Computed values

## tetragonal Zr4Co3Ga16 (#123)
DFT-r2SCAN results
energy above hull: 36 meV/atom
cohesive energy: 3.99 eV/atom
states at Fermi level: 0.34 per eV per atom
unenhanced Sommerfeld coefficient: 18.6 mJ/(mol K²)
density: 7.53 g/cm³

## orthorhombic Sr4Pd3Zn (#25)
DFT-r2SCAN results
energy above hull: 21 meV/atom
cohesive energy: 3.15 eV/atom
states at Fermi level: 0.52 per eV per atom
unenhanced Sommerfeld coefficient: 9.76 mJ/(mol K²)
density: 5.39 g/cm³

## tetragonal Sr2Pd4AuSb3 (#115)
DFT-r2SCAN results
energy above hull: 13 meV/atom
cohesive energy: 3.89 eV/atom
states at Fermi level: 0.43 per eV per atom
unenhanced Sommerfeld coefficient: 10.1 mJ/(mol K²)
density: 8.46 g/cm³
formation energy with spin-orbit coupling: -0.777 eV/atom

## rhombohedral Cu3Se8 (#148)
DFT-r2SCAN results
energy above hull: 76 meV/atom
cohesive energy: 2.94 eV/atom
states at Fermi level: 0.77 per eV per atom
unenhanced Sommerfeld coefficient: 20.0 mJ/(mol K²)
density: 6.02 g/cm³